La2MgCu [P4/mmm, no. 123]; DFT (r2SCAN); average Bader volume per La atom 28.0 Å3; average Bader volume per Mg atom 29.1 Å3; average Bader volume per Cu atom 25.8 Å3
BaPd3S4 [Pm-3n, no. 223]; DFT (r2SCAN); average Bader volume per Ba atom 21.1 Å3; average Bader volume per Pd atom 19.4 Å3; average Bader volume per S atom 20.5 Å3
CaLa4Au5 [P4/mmm, no. 123]; DFT (r2SCAN); average Bader volume per Ca atom 14.6 Å3; average Bader volume per La atom 22.5 Å3; average Bader volume per Au atom 31.7 Å3
Hf2Ni2Ga [Cmmm, no. 65]; DFT (r2SCAN); average Bader volume per Hf atom 14.6 Å3; average Bader volume per Ni atom 15.3 Å3; average Bader volume per Ga atom 19.9 Å3